Computed values

Q: What does r2SCAN give for BaB₂Se₆ in Cmce, no. 64?
A: The quadrupole coupling size (B) is 0.140 MHz and the highest NQR line (B) is 0.080 MHz.

Q: What does r2SCAN give for Mn3GaN in Pm-3m?
A: The largest atomic moment is 3.14 μB, the magnetisation is 0.64 T, the size of the spin polarisation at Fermi level is 14 % and the lead of parallel spins over the best other order is -108 meV per magnetic atom.
When it is measured, the ordered moment is 2.34 μB (cubic, for Mn, 4.2 K).